formula & space group & system & functional & result \\
\hline
Fr4MnSb2Cl12 & R-3m & 121Sb Mössbauer spectrum & r²SCAN+rVV10 & isomer shift against InSb (Sb) -9.23 mm/s; quadrupole coupling (Sb) 3.83 mm/s; field gradient Vzz (Sb) -8.74 ×10²¹ V/m²; field gradient's asymmetry (Sb) 0.02 \\
orthorhombic La3ScSb2 & Immm, orthorhombic & 121Sb Mössbauer spectrum & r²SCAN+rVV10 & isomer shift against InSb (Sb) 1.52 mm/s; quadrupole coupling (Sb) 1.46 mm/s; field gradient Vzz (Sb) -3.34 ×10²¹ V/m²; field gradient's asymmetry (Sb) 0.45 \\
orthorhombic Gd2FeSbO7 & Imma, orthorhombic & 121Sb Mössbauer spectrum & r2SCAN meta-GGA & isomer shift against InSb (Sb) 7.86 mm/s; quadrupole coupling (Sb) -5.68 mm/s; field gradient Vzz (Sb) 13.0 ×10²¹ V/m²; field gradient's asymmetry (Sb) 0.35 \\
orthorhombic Ba5GeSb2 & Pnma, orthorhombic & 121Sb Mössbauer spectrum & r²SCAN+rVV10 & isomer shift against InSb (Sb) 1.18 mm/s; quadrupole coupling (Sb) -1.93 mm/s; field gradient Vzz (Sb) 4.41 ×10²¹ V/m²; field gradient's asymmetry (Sb) 0.85 \\
tetragonal Ni5SnSb & P4/mmm, tetragonal & 121Sb Mössbauer spectrum & r2SCAN meta-GGA & isomer shift against InSb (Sb) 2.33 mm/s; quadrupole coupling (Sb) 1.68 mm/s; field gradient Vzz (Sb) -3.83 ×10²¹ V/m²; field gradient's asymmetry (Sb) 0.00 \\
monoclinic Tl3Bi2SbTe6 & C2/m, monoclinic & 121Sb Mössbauer spectrum & r²SCAN+rVV10 & isomer shift against InSb (Sb) -6.77 mm/s \\
K4CuAgSb2 & C2/m & 121Sb Mössbauer spectrum & r²SCAN+rVV10 & isomer shift against InSb (Sb) 1.28 mm/s; quadrupole coupling (Sb) -3.50 mm/s; field gradient Vzz (Sb) 7.97 ×10²¹ V/m²; field gradient's asymmetry (Sb) 0.39 \\
cubic Nb6InSb & Pm-3, cubic & 121Sb Mössbauer spectrum & r2SCAN meta-GGA & isomer shift against InSb (Sb) 3.18 mm/s; quadrupole coupling (Sb) 0.00 mm/s \\
tetragonal Sr2IrSbN & P4/mmm, tetragonal & 121Sb Mössbauer spectrum & r²SCAN+rVV10 & isomer shift against InSb (Sb) -0.07 mm/s; quadrupole coupling (Sb) -15.20 mm/s; field gradient Vzz (Sb) 34.7 ×10²¹ V/m²; field gradient's asymmetry (Sb) 0.00 \\
AgCu2SbSe4 & I-42m & 121Sb Mössbauer spectrum & r2SCAN meta-GGA & isomer shift against InSb (Sb) -1.37 mm/s; quadrupole coupling (Sb) -0.07 mm/s; field gradient Vzz (Sb) 0.165 ×10²¹ V/m²; field gradient's asymmetry (Sb) 0.00 \\
monoclinic FrSnSbTe3 & P2_1/m, monoclinic & 121Sb Mössbauer spectrum & r²SCAN+rVV10 & isomer shift against InSb (Sb) -7.02 mm/s; quadrupole coupling (Sb) 0.98 mm/s; field gradient Vzz (Sb) -2.23 ×10²¹ V/m²; field gradient's asymmetry (Sb) 0.65 \\
Fe3Sb(PO4)4 & Pm & 121Sb Mössbauer spectrum & r2SCAN meta-GGA & isomer shift against InSb (Sb) -5.87 mm/s; quadrupole coupling (Sb) -2.49 mm/s; field gradient Vzz (Sb) 5.68 ×10²¹ V/m²; field gradient's asymmetry (Sb) 0.07 \\
LaRhPdSnSb & P4/nmm & 121Sb Mössbauer spectrum & r2SCAN meta-GGA & isomer shift against InSb (Sb) 2.12 mm/s; quadrupole coupling (Sb) -0.34 mm/s; field gradient Vzz (Sb) 0.78 ×10²¹ V/m²; field gradient's asymmetry (Sb) 0.00 \\
monoclinic Tl3BiSb2Te6 & C2/m, monoclinic & 121Sb Mössbauer spectrum & r²SCAN+rVV10 & isomer shift against InSb (Sb) -6.75 mm/s \\
tetragonal DyScSb & P4/nmm, tetragonal & 121Sb Mössbauer spectrum & r²SCAN+rVV10 & isomer shift against InSb (Sb) 2.05 mm/s; quadrupole coupling (Sb) -1.27 mm/s; field gradient Vzz (Sb) 2.89 ×10²¹ V/m²; field gradient's asymmetry (Sb) 0.00 \\
hexagonal SrZn3Sb3 & P6_3/m, hexagonal & 121Sb Mössbauer spectrum & r²SCAN+rVV10 & isomer shift against InSb (Sb) 0.50 mm/s; quadrupole coupling (Sb) -3.76 mm/s; field gradient Vzz (Sb) 8.57 ×10²¹ V/m²; field gradient's asymmetry (Sb) 0.30 \\